{"compound": "cubic SnTiO3", "space_group": "Pm-3m", "system": "Pmmm initial structure", "method": "r²SCAN", "remark": "doubtful: it includes the strain energy of another functional's geometry", "ΔE relative to P4mm [meV per atom]": 116.2}